Computed values

C<sub>4</sub>H<sub>8</sub>MnN<sub>2</sub>O<sub>6</sub> (C2/c)
functional: r²SCAN+U+rVV10 and HSE06
highest polar LO phonon frequency: 3381 1/cm